First-principles data

Q: What does r2SCAN+rVV10 give for trigonal Si₂B₁₁O₁₀S₇ [P3̄]?
A: The shear modulus μ is 28.4 GPa and the Young's modulus of elasticity is 70.6 GPa.

Task: estimate the r2SCAN meta-GGA result for hexagonal Al₄SiC₄.
Answer: shear modulus μ 122 GPa and Young's modulus of elasticity 292 GPa

Task: estimate the r2SCAN meta-GGA result for tetragonal Pd₅CdSb [P4/mmm].
Answer: shear modulus μ 45 GPa and Young's modulus of elasticity 122 GPa

Task: estimate the r2SCAN meta-GGA result for tetragonal Mo₅Sb₄ [I4/m].
Answer: shear modulus μ 60 GPa and Young's modulus of elasticity 154 GPa

Task: estimate the r2SCAN+rVV10 result for tetragonal RbNaO [P4/nmm].
Answer: shear modulus μ 20 GPa and Young's modulus of elasticity 51 GPa

Task: estimate the DFT (PBE) result for tetragonal SrBeO₂ [I4̄2d].
Answer: shear modulus μ 49.5 GPa and Young's modulus of elasticity 130 GPa

Task: estimate the r2SCAN meta-GGA result for cubic Nb₃Ni [Pm3̄n].
Answer: shear modulus μ 84 GPa and Young's modulus of elasticity 219 GPa

Task: estimate the r2SCAN+rVV10 result for AgPbI3 [R-3].
Answer: shear modulus μ 7 GPa and Young's modulus of elasticity 19 GPa

Q: What does r2SCAN meta-GGA give for Na2TiSi4O11 [I4]?
A: The shear modulus μ is 47 GPa and the Young's modulus of elasticity is 109 GPa.

Task: estimate the r2SCAN meta-GGA result for rhombohedral IrF₃ [R3̄c].
Answer: shear modulus μ 30 GPa and Young's modulus of elasticity 78 GPa

Q: What does r2SCAN meta-GGA give for hexagonal V₃Mo₂GaC₄ [P6̄m2] (treated as non-magnetic)?
A: The shear modulus μ is 172 GPa and the Young's modulus of elasticity is 423 GPa.

Q: What does r2SCAN+rVV10 give for orthorhombic BaPtAs₂ [Cmcm]?
A: The shear modulus μ is 23.9 GPa and the Young's modulus of elasticity is 63.5 GPa.